First-principles data

Within HSE06, the point defect In_Ti in Te6 Ti2 Zr1 [No. 162] (1 in 6) (remark: doubtful: it includes the strain energy of another functional's geometry) is found to have a substitution energy of 2.32 eV. The point defect Ge_Si (6-fold site) in Hf2 Ni12 Si7 [No. 147] (1 in 14) was studied in PBEsol, where its substitution energy equals 0.44 eV. Within HSE06, Bi substituting for Ge in Pd3PtGe2 [C2/c] (1 in 8) (remark: doubtful: it includes the strain energy of another functional's geometry) is found to have a substitution energy of 1.35 eV. The point defect Hf_Ca (site 2 of 2) in Ca1 Pd3 Si2 [No. 44] (1 in 6) was studied in MACE-MPA-0 (machine-learned potential), where its substitution energy equals 1.32 eV. Within PET-OMat-S (machine-learned potential), Hf substituting for Cd in zinc-blende CdTe [F-43m] (1 in 16) is found to have a substitution energy of 1.02 eV. The point defect Si_As in As2 Ca1 Rb2 Sr1 [No. 115] (1 in 8) was studied in r2SCAN+D3(BJ) (remark: doubtful: it includes the strain energy of another functional's geometry), where its substitution energy equals 2.99 eV. Within r2SCAN, the point defect Pb_Al (next to 4 P) in Al4 N1 P3 [No. 38] (1 in 24) (remark: doubtful) is found to have a substitution energy of 2.98 eV. Within PET-OMAD-S (machine-learned potential), As substituting for C in Ge5Si2C [Cmm2] (1 in 4) is found to have a substitution energy of -1.60 eV. Within MACE-MPA-0 (machine-learned potential), the point defect Al_Hg (site 2 of 4) in Hg8 S1 Te7 [No. 42] (1 in 16) is found to have a substitution energy of -0.44 eV. The point defect Pd_Ta in K1 O3 Ta1 [No. 221] (1 in 7) was studied in HSE06 (remark: doubtful: it includes the strain energy of another functional's geometry), where its substitution energy equals 12.42 eV. Within r2SCAN+D3(BJ), the point defect Cl_S (site 7 of 7) in S7 Te1 W4 [No. 6] (1 in 28) is found to have a substitution energy of 1.36 eV. Within MS-B86bl, the point defect Zn_Cd (site 3 of 3) in Cd1 I2 [No. 164] (1 in 12) (remark: doubtful: it includes the strain energy of another functional's geometry) is found to have a substitution energy of 0.50 eV. Within vdW-DF-C09, the point defect Zn_Al (10-fold site) in tau4-FeAl3Si2 [No. 60] (1 in 12) (remark: doubtful: it includes the strain energy of another functional's geometry) is found to have a substitution energy of 0.32 eV. P substituting for S in W2STe3 [Pmn21] (1 in 4) was studied in rev-vdW-DF2 (remark: doubtful: it includes the strain energy of another functional's geometry), where its substitution energy equals 1.42 eV. The point defect Ge_Al in Al1 C2 Nb4 [No. 63] (1 in 4) was studied in PET-OMAD-S (machine-learned potential), where its substitution energy equals -0.65 eV. Within vdW-DF3-opt1, the point defect Zn_Mg in Ba3 Mg1 O1 [No. 221] (1 in 8) (remark: doubtful: it includes the strain energy of another functional's geometry) is found to have a substitution energy of 0.01 eV. Co-site Na in TaCo2 [Fd-3m] (1/16 substitution) was studied in r2SCAN (remark: doubtful: it includes the strain energy of another functional's geometry), where its substitution energy equals 4.09 eV. A vanadium dopant on an Al site in Ti5Al2C3 MAX phase (1 in 8) was studied in MACE-MPA-0 (machine-learned potential), where its substitution energy equals 1.91 eV. The point defect Si_Ge in Ge1 Hf1 Ta1 [No. 139] (1 in 10) was studied in PBEsol, where its substitution energy equals -0.25 eV. Within HSE06, the point defect Rh_Si in C40 MoSi2 (1 in 18) is found to have a substitution energy of 1.16 eV. Bi substituting for Sn (8-fold site) in Hf5Sn4 [P63/mcm] (1 in 16) was studied in OFR2 (remark: doubtful: it includes the strain energy of another functional's geometry), where its substitution energy equals 0.64 eV. The point defect Cd_Au (4-fold site) in Al1 Au2 Ba1 Ga1 [No. 67] (1 in 12) was studied in HSE06, where its substitution energy equals 0.83 eV. The point defect Fe_Si in monoclinic Cu2SiS3 (1 in 6) was studied in r2SCAN, where its substitution energy equals 0.45 eV. The point defect Bi_Rh in Ba1 O5 Rh1 Sr2 [No. 71] (1 in 4) was studied in PBEsol, where its substitution energy equals 0.51 eV. Within PBEsol, Zr substituting for Y (14-fold site) in Y6NiIn2 [P-62m] (1 in 18) is found to have a substitution energy of 0.20 eV. The point defect Cl_Br in Br4 K1 Pd1 Rb1 [No. 47] (1 in 16) was studied in r2SCAN, where its substitution energy equals -0.27 eV. Within vdW-DF2, the point defect Ge_O in 2H-BaNiO3 (1 in 18) (remark: doubtful: it includes the strain energy of another functional's geometry) is found to have a substitution energy of 3.25 eV. Within r2SCAN, the point defect Cr_Pt in Pt3 V1 [No. 221] (1 in 24) is found to have a substitution energy of 0.37 eV. Within PBEsol, the point defect S_O in Cl5 Fr2 O1 W1 [No. 107] (1 in 4) is found to have a substitution energy of 2.53 eV. Within HSE06+D3(BJ), the point defect Ag_Nb (site 3 of 3) in 4H-NbSe2 (1 in 12) is found to have a substitution energy of 4.33 eV. Within PBEsol, the point defect Ru_Ir in Ir2 Zn1 Zr1 [No. 225] (1 in 16) is found to have a substitution energy of 0.36 eV. Within HSE06, the point defect Sn_Al (site 3 of 5) in Al7 Ba2 Ge1 [No. 115] (1 in 28) is found to have a substitution energy of -0.11 eV.